K3Pb2PaS6 (C2/m), at 300 K by r2SCAN+rVV10 -> a-axis κph within one 100 nm crystallite 1.2 W/(m·K), lattice thermal conductivity κL of an individual 100 nm crystallite along the b axis 1.1 W/(m·K), c-axis κph within one 100 nm crystallite 0.78 W/(m·K)
SrLa2Bi2O2 (I4/mmm) by r2SCAN, from the optical spectrum -> intraband plasma energy ħω_p 4.70 eV